With r2SCAN, we obtain for La2Pd3Ga2 (space group Cmcm) an energy above hull of 26 meV/atom, a cohesive energy of 4.56 eV/atom, a states at Fermi level of 0.56 per eV per atom, an unenhanced Sommerfeld coefficient of 9.24 mJ/(mol K²) and a density of 8.24 g/cm³. Calculations on NaCe4S5 (space group I4/m) with r2SCAN yield an energy above hull of 13 meV/atom, a cohesive energy of 5.41 eV/atom, a states at Fermi level of 0.56 per eV per atom, an unenhanced Sommerfeld coefficient of 13.2 mJ/(mol K²) and a density of 5.06 g/cm³. Calculations on CoSn8 (space group P-62m) with PBEsol+DMFT at 600 K with a fixed double counting yield a magnetic ions' share of the states at the poorer edge of the gap by DMFT, taken as 0 if there is no gap or a wide band sets it of 0.00 % and an electronic heat capacity coefficient by DMFT of 13.5 mJ/(mol K²). With r2SCAN+U, we obtain for Na2NiO2 (space group Cmc2_1) an isochoric heat capacity (50 K) of 12.5 J/(mol K), an isochoric heat capacity (100 K) of 44.0 J/(mol K), an isochoric heat capacity (200 K) of 83.0 J/(mol K), an isochoric heat capacity (298 K) of 101.0 J/(mol K), an isochoric heat capacity (600 K) of 117.5 J/(mol K) and an isochoric heat capacity (1000 K) of 122.0 J/(mol K). With a learned potential, harmonic, on a structure that the potential relaxed and DFT didn't, we obtain for Rb4Pd (space group P-3m1) a ratio of the lowest phonon gap's upper edge to its lower (1 if there is no gap) by a learned potential of 1, a zero-point energy by a learned potential of 9.9 meV per atom and a vibrational entropy at 298 K by a learned potential of 316.5 J/(mol K). With PBEsol+DMFT, we obtain for TaCrB2 (space group Pm) an electronic heat capacity coefficient γ of 6.844 mJ/(mol K²). With r2SCAN, we obtain for La2Zn3 (space group Fdd2) an energy above hull of 67 meV/atom, a cohesive energy of 2.76 eV/atom, a states at Fermi level of 0.98 per eV per atom, an unenhanced Sommerfeld coefficient of 11.60 mJ/(mol K²) and a density of 6.62 g/cm³. Calculations on MnCo3B4 (space group Pm) with r2SCAN, quasi-harmonic to first order, at constant pressure, with the electrons' part, if any yield a heat capacity at constant pressure at 300 K by r2SCAN of 152.0 J/(mol K). With r2SCAN+rVV10, we obtain for 2H-MoS2 (space group P63/mmc) a vibrational entropy (50 K) of 3.0 J/(mol K), a vibrational entropy (100 K) of 12.9 J/(mol K), a vibrational entropy (200 K) of 39.0 J/(mol K), a vibrational entropy (298 K) of 61.8 J/(mol K), a vibrational entropy (600 K) of 109.2 J/(mol K) and a vibrational entropy (1000 K) of 146.4 J/(mol K). Measurements on it find a standard entropy of 62.6 J/(mol K) (molybdenite, 298 K). With r2SCAN, we obtain for Zr6RuRh (space group I4/mmm) an energy above hull of 38 meV/atom, a cohesive energy of 6.10 eV/atom, a states at Fermi level of 0.81 per eV per atom, an unenhanced Sommerfeld coefficient of 15.28 mJ/(mol K²) and a density of 7.73 g/cm³. With r2SCAN, we obtain for LaNi6Al6 (space group Immm) an energy above hull of 121 meV/atom, a cohesive energy of 4.63 eV/atom, a states at Fermi level of 0.56 per eV per atom, an unenhanced Sommerfeld coefficient of 17.3 mJ/(mol K²) and a density of 6.03 g/cm³. With r2SCAN, we obtain for La3CoGa3 (space group C2/m) an energy above hull of 71 meV/atom, a cohesive energy of 4.10 eV/atom, a states at Fermi level of 0.58 per eV per atom, an unenhanced Sommerfeld coefficient of 9.52 mJ/(mol K²) and a density of 6.65 g/cm³.